Computed values

1. Cu$_2$ScYO$_2$Te$_2$ [P4mm, No. 99]: PBEsol electron effective mass 1.16 m_0